According to DD-RSH-CAM, Ga on In's site in InGaO3 (R-3) has a trap level E_t − E_v (2+/+) of 0.76 eV, a trap depth E_c − E_t (2+/+) of 3.73 eV, a trap level E_t − E_v (+/0) of 1.51 eV and a trap depth E_c − E_t (+/0) of 2.98 eV.
According to r²SCAN+rVV10 with HSE06 band edges, a Li substitutional on Sr (LiSr) in Sr₂ZnSbP (P2₁/m) (crystallographic site 2e, x/a = 0.19, y/b = 0.25, z/c = 0.4) has a trap level E_t − E_v (0/-) of 0.01 eV and a trap depth E_c − E_t (0/-) of 0.98 eV.
At the DD-RSH-CAM level, a vacancy on the O sublattice (VO) in Ba₂OTe (P4/nmm) (remark: further charges may be stable) shows a trap level E_t − E_v (2+/+) of 2.07 eV and a trap depth E_c − E_t (2+/+) of 1.14 eV.
At the hybrid DFT (HSE06) level, H vacancy in C11H10O3 (P21) (site 2a at 0.08 0.06 0.48) (remark: further charges may be stable) shows a trap level E_t − E_v (+/0) of 0.54 eV and a trap depth E_c − E_t (+/0) of 2.11 eV.
At the hybrid DFT (HSE06) level, a Sb substitutional on Si (SbSi) in amorphous hafnium-silicon-oxygen (16.7 at.% Hf, 16.7 at.% Si and 66.7 at.% O) (mean of the individual site values) (remark: this method failed its lab check; a learned potential made the glass) shows a trap level E_t − E_v (+/0) of 2.79 eV, a trap depth E_c − E_t (+/0) of 3.15 eV, a trap level E_t − E_v (0/-) of 2.06 eV, a trap depth E_c − E_t (0/-) of 3.88 eV, a trap level E_t − E_v (+/-) of 2.42 eV and a trap depth E_c − E_t (+/-) of 3.52 eV.
According to PBE0, the complex formed by an Y substitutional on Al and a native O interstitial (Y_Al–Oᵢ) in α-aluminium oxide (R3̄c) (remark: Y_Al–O_i(-2) is lower with its parts further apart) has a trap level E_t − E_v (0/2-) of 4.53 eV.
According to DFT (r2SCAN), B on Si's site next to interstitial O in 4H-SiC (P63mc) (remark: B_Si–O_i(+1) can rearrange into a lower defect; B_Si–O_i can rearrange into a lower defect) has a trap level E_t − E_v (+/0) of 0.28 eV.
At the hybrid DFT (HSE06) level, a native Y interstitial (Yᵢ) in yttrium cyanamide (R3̄c) shows a trap level E_t − E_v (3+/+) of 2.99 eV, a trap depth E_c − E_t (3+/+) of 2.24 eV, a trap level E_t − E_v (+/-) of 4.04 eV, a trap depth E_c − E_t (+/-) of 1.19 eV, a trap level E_t − E_v (-/3-) of 4.59 eV and a trap depth E_c − E_t (-/3-) of 0.64 eV.
According to hybrid DFT (HSE06), a Li substitutional on Hg (LiHg) in HgGa₄P₄Se (R3m) has a trap level E_t − E_v (0/-) of 0.05 eV and a trap depth E_c − E_t (0/-) of 1.58 eV.
At the r²SCAN with HSE06 band edges level, a native Y interstitial (Yᵢ) in β-yttrium tetrahydroborate (remark: further charges may be stable) shows a trap level E_t − E_v (3+/2+) of 2.56 eV, a trap depth E_c − E_t (3+/2+) of 3.34 eV, a trap level E_t − E_v (2+/+) of 4.10 eV, a trap depth E_c − E_t (2+/+) of 1.80 eV and a trap level E_t − E_v (+/0) of 4.65 eV.
At the r²SCAN+rVV10 with HSE06 band edges level, a native H interstitial (Hᵢ) in P₂N₆H₁₀S (P2₁/c) shows a trap level E_t − E_v (+/-) of 3.14 eV and a trap depth E_c − E_t (+/-) of 2.51 eV.
According to DFT (r2SCAN), the complex formed by a F substitutional on O and a vacancy on the O sublattice (FO–VO) in quartz-type germanium oxide has a trap level E_t − E_v (+/-) of 3.20 eV.
At the hybrid DFT (HSE06) level, Co at an interstitial site (Coᵢ) in zirconium oxide (Pca2₁) shows a trap level E_t − E_v (+/0) of 4.21 eV, a trap depth E_c − E_t (+/0) of 1.30 eV, a trap level E_t − E_v (0/-) of 5.18 eV and a trap depth E_c − E_t (0/-) of 0.32 eV.
According to hybrid DFT (HSE06), a Mg substitutional on Cu (MgCu) in CuNiSbS₃ (P2₁2₁2₁) has a trap level E_t − E_v (+/0) of 1.06 eV and a trap depth E_c − E_t (+/0) of 0.37 eV.
At the r²SCAN with HSE06 band edges level, a N substitutional on O (NO) in PbSb2O6-type calcium metaantimonate (remark: further charges may be stable) shows a trap level E_t − E_v (0/-) of 3.10 eV and a trap depth E_c − E_t (0/-) of 1.68 eV.
At the DD-RSH-CAM level, a Pr-on-Na antisite defect (PrNa) in NaPrO₂ (I4₁/amd) (remark: further charges may be stable; 4f levels left out) shows a trap level E_t − E_v (2+/+) of 5.57 eV, a trap depth E_c − E_t (2+/+) of 0.73 eV, a trap level E_t − E_v (+/0) of 5.82 eV and a trap depth E_c − E_t (+/0) of 0.48 eV.